| Compound | Space group | experiment | Theory | Compression modulus [GPa] |
|---|---|---|---|---|
| LaAl2N3 | Cmc2_1 | - | DFT-PBEsol | 154 |
| LiAlSi2O6 | C2/c | bulk modulus = 144 GPa (spodumene HT-C2/c) | revPBE | 120 |